## HfW2N3 (P-3m1)
MACE-MPA-0 (machine-learned potential) results
remark: doubtful: it relaxed to a cell whose proportions differ from the given one's by over 8%
unit cell volume (Z = 1): 65.81 Å³

## indium aluminum nitride In2AlN3 (P3m1, no. 156)
PET-MAD-S 1.6 (machine-learned potential) results
unit cell volume: 165.3 Å³
number of formula units Z: 2